First-principles data

N12 run on SC16 AsGa in Pa-3, vanadium replacing Ga, on 1 of 16 sublattice sites finished: net spin magnetization integrated over the cell = 1.998 μB, largest atomic spin magnetic moment = 1.759 μB
vdW-DF-cx run on CdI4Pb in C2/m, In replacing Cd (InCd), on 1 of 6 sublattice sites (remark: doubtful) finished: net spin magnetization integrated over the cell = 0.500 μB, largest atomic spin magnetic moment = 0.157 μB
OFR2 run on sphalerite TeZn, P replacing Zn (PZn), on 1 of 16 sublattice sites finished: net spin magnetization integrated over the cell = 1 μB, largest atomic spin magnetic moment = 0.244 μB
v2-sregTM run on AgBC4N4 in P-43m, Zn replacing Ag (ZnAg), with 25% zinc finished: net spin magnetization integrated over the cell = 0.989 μB, largest atomic spin magnetic moment = 0.051 μB
DFT-LDA run on monoclinic As2Se3 in P2_1/c, Bi replacing Se (BiSe) (site 2 of 3), on 1 of 24 sublattice sites finished: net spin magnetization integrated over the cell = 1.002 μB, largest atomic spin magnetic moment = 0.374 μB
r2SCAN+rVV10 run on GeIrMnTi in F-43m, neutral Ir-site vacancy (VIr), calculated in a cell of 32 atoms (remark: doubtful) finished: net spin magnetization integrated over the cell = 3 μB, largest atomic spin magnetic moment = 3.678 μB